Simulation summary

We ran r2SCAN on ordered CdS₀.₅Se₀.₂₅Te₀.₂₅ (No. 12) and found that its ⟨dNN⟩ (Cd site, 6-fold coordination) is 2.843 Å.